At the r2SCAN level, CaCo2Si2 [I4/mmm, #139] shows an electrical resistivity due to phonon scattering at 300 K in the direction of highest conductivity, calculated with r²SCAN of 8.43 μΩ-cm, a resistivity anisotropy ρ_max/ρ_min (r2SCAN) of 1.68, a r2SCAN electron-phonon resistivity at 77 K in the Ziman approximation of 1.06 μΩ-cm, a r2SCAN relative temperature coefficient of the electron-phonon resistivity, d(ln ρ)/dT, at 300 K of 0.41 % per K, a Drude mean free time of electrons at 300 K from the r2SCAN functional of 24.9 fs and an unscreened plasma frequency ωp from the r²SCAN functional of 4.12 eV.
According to r2SCAN, AcSi3 [P63/mmc, #194] has an electrical resistivity due to phonon scattering at 300 K in the direction of highest conductivity, calculated with r²SCAN of 11.56 μΩ-cm.
At the r2SCAN level, ScPd3H [Pm-3m, #221] shows an electrical resistivity due to phonon scattering at 300 K in the direction of highest conductivity, calculated with r²SCAN of 29.75 μΩ-cm.
According to r2SCAN, YAuAl3 [I4mm, #107] has an electrical resistivity due to phonon scattering at 300 K in the direction of highest conductivity, calculated with r²SCAN of 15.15 μΩ-cm, a resistivity anisotropy ρ_max/ρ_min (r2SCAN) of 1.81, a r2SCAN electron-phonon resistivity at 77 K in the Ziman approximation of 2.98 μΩ-cm, a r2SCAN relative temperature coefficient of the electron-phonon resistivity, d(ln ρ)/dT, at 300 K of 0.366 % per K, a Drude mean free time of electrons at 300 K from the r2SCAN functional of 15.0 fs and an unscreened plasma frequency ωp from the r²SCAN functional of 4.28 eV.
According to r2SCAN, MgNi2P2 [I4/mmm, #139] has an electrical resistivity due to phonon scattering at 300 K in the direction of highest conductivity, calculated with r²SCAN of 11.60 μΩ-cm, a resistivity anisotropy ρ_max/ρ_min (r2SCAN) of 1.84, a r2SCAN electron-phonon resistivity at 77 K in the Ziman approximation of 2.36 μΩ-cm, a r2SCAN relative temperature coefficient of the electron-phonon resistivity, d(ln ρ)/dT, at 300 K of 0.379 % per K, a Drude mean free time of electrons at 300 K from the r2SCAN functional of 11.4 fs and an unscreened plasma frequency ωp from the r²SCAN functional of 5.07 eV.
At the r2SCAN level, V2CAs [P63/mmc, #194] shows an electrical resistivity due to phonon scattering at 300 K in the direction of highest conductivity, calculated with r²SCAN of 22.08 μΩ-cm, a resistivity anisotropy ρ_max/ρ_min (r2SCAN) of 1.58, a r2SCAN electron-phonon resistivity at 77 K in the Ziman approximation of 2.05 μΩ-cm, a r2SCAN relative temperature coefficient of the electron-phonon resistivity, d(ln ρ)/dT, at 300 K of 0.44 % per K, a Drude mean free time of electrons at 300 K from the r2SCAN functional of 10.0 fs and an unscreened plasma frequency ωp from the r²SCAN functional of 4.10 eV.
At the r2SCAN level, LaPtSi [I41md, #109] shows an electrical resistivity due to phonon scattering at 300 K in the direction of highest conductivity, calculated with r²SCAN of 114.09 μΩ-cm, a resistivity anisotropy ρ_max/ρ_min (r2SCAN) of 1.1, a r2SCAN electron-phonon resistivity at 77 K in the Ziman approximation of 21.40 μΩ-cm, a phonon-limited temperature coefficient of resistivity α (300 K) of 0.36 % per K, a Drude mean free time of electrons at 300 K from the r2SCAN functional of 4.6 fs and an unscreened plasma frequency ωp from the r²SCAN functional of 3.01 eV.